First-principles data

[r²SCAN+U] BiWO₂ (R-3m, rhombohedral), neutral Vac_Bi, Bi-rich: E_form = -0.1 eV
[r²SCAN+rVV10] PdPt₂Te₆ (P-31m, trigonal): 1L electron affinity = 4.30 eV, geometric thickness of one layer (without vdW radii) = 2.81 Å, layer strain upon isolation from the bulk = -2.2 %, interlayer spacing in the crystal = 5.25 Å, min. interlayer contact length = 3.42 Å